Computed values

We ran PET-OMAD-S (machine-learned potential) on c-Si (at 8 GPa) (remark: without LO-TO splitting) and found that its highest zone-center phonon is 548 cm⁻¹. As measured, Si (Fd-3m) at ambient pressure has a highest zone-centre phonon of 520 cm⁻¹ (Raman scattering).